DFT results

Compound, Method, Remark, ΔE_f [eV/atom]
amorphous (Al2O3)0.351(SiO2)0.541(SrO)0.108, r2SCAN, a learned potential made the glass, -3.055
amorphous (SiO2)0.717(MgO)0.196(La2O3)0.087, r2SCAN, a learned potential made the glass, -3.054
amorphous Si66Mg34 oxide, r2SCAN, a learned potential made the glass, -2.906
amorphous As21Se79 (at.%), r2SCAN+D3, a learned potential made the glass, 0.031
amorphous (SrO)0.458(SiO2)0.425(Al2O3)0.117, r2SCAN, a learned potential made the glass, -3.166
amorphous Ge40Se60 (at.%), r2SCAN+D3, a learned potential made the glass, -0.179
amorphous (SiO2)0.953(Ta2O5)0.047, r2SCAN, a learned potential made the glass, -2.902
amorphous Si10Sb16Te7.4S66.6 (at.%), r2SCAN+D3, a learned potential made the glass; the network and its density may be an artifact of the potential, -0.242
amorphous Ge30As12Te33.6Se24.4 (at.%), r2SCAN+D3, a learned potential made the glass, -0.014
amorphous (SiO2)0.63(La2O3)0.295(Al2O3)0.075, r2SCAN, a learned potential made the glass, -3.329
amorphous (SrO)0.511(SiO2)0.402(Ta2O5)0.087, r2SCAN, a learned potential made the glass, -3.145